Computed values

When MoRh2Pt2 in C2/m is calculated with DFT-r2SCAN, the mean imaginary dielectric constant ε₂ due to interband transitions at wavelengths of 800 to 2500 nm is 78.

When SrV2O10P2 in Fdd2, No. 43 is calculated with DFT-HSE06, the optical permittivity ε_opt is 3.46, the refr. index is 1.86, the Δn is 0.100, the below-gap reflectance is 0.091 and the electronic polarizability α_e is 18.6 Å³ per formula unit.